Calculated properties

rhombohedral La8AsSe4S3 in R-3m by r2SCAN+rVV10 → Drude plasma frequency 3.44 eV, square root of the mean-square Fermi velocity 5.07 ×10⁵ m/s, ρλ 22.3 ×10⁻¹⁶ Ω m², smallest intraband plasma frequency 2.90 eV, largest intraband plasma frequency 3.68 eV, ρλ product along the best axis 19.8 ×10⁻¹⁶ Ω m²
rhombohedral zinc selenide in R3m by DFT (r2SCAN) → formation enthalpy -0.85 eV atom⁻¹; vs lab value: ZnSe (F-43m): formation enthalpy = -163 kJ/mol (298 K)
tetragonal Ca2Pd3ZnAs4 in P-4m2 by DFT (r2SCAN) → average volume per atom 19.2 Å^3/atom
AlN(0001)A [P63mc] covered by CoSi(111) [P213] by r2SCAN+rVV10 (remark: this method failed a lab check: work of separation) → work of separation 4.25 J/m^2
Si–B–O–N glass (32.1 at.% Si, 7.5 at.% B, 30.2 at.% O and 30.2 at.% N) by r2SCAN+rVV10 (remark: a learned potential made the glass) → mass density (ρ) 2.482 g/cm^3, modulus of elasticity 124.848 GPa, average cation coordination 3.774, mean bond length 1.651 Å, energy of formation from the elements -1.841 eV atom⁻¹
orthorhombic K2CdAu4S4 in Ibam by r2SCAN with spin–orbit coupling → SOC-induced valence-band spin splitting 0.00 meV, valence-band spin-splitting constant 0.00 eV Å, conduction-band spin splitting Δ_c 0.00 meV, k-linear conduction-band spin-splitting coefficient 0.00 eV Å
NbAg4 in C2/m, on the lattice of VAg4 by r2SCAN-L → DOS near E_F (about ±0.4 eV) 0.808 states/eV per atom
La5O2NS4 in C2/m, O vacancy, site 4i at 0.5 0 0.09 by DD-RSH-CAM (remark: further charges may be stable) → ε(+2/+1) − E_v 1.63 eV, E_c − ε(+2/+1) 1.03 eV, ε(+1/0) − E_v 2.42 eV, E_c − ε(+1/0) 0.24 eV
AgMg2AlSe4 in I-42m by r2SCAN+rVV10 → calculated density 4.13 g/cm^3, formation energy ΔE_cp relative to the most competing phases 7 meV atom⁻¹, cohesive energy 3.75 eV atom⁻¹
PdRhAl4 in P4/mmm, 1 + 1 superlattice by TASK → DOS near E_F (about ±0.4 eV) 0.400 states/eV per atom
orthorhombic TiMoAuAl in Pmmm by DFT (r2SCAN) → elastic constant C44 106 GPa, elastic constant C55 107 GPa, elastic constant C66 64.8 GPa
orthorhombic Mg5Pd6In in Immm by DFT (r2SCAN) → energy width ΔE of the hyperbolic window 0.00 eV, average interband contribution to Im(ε) in the 800–2500 nm range 15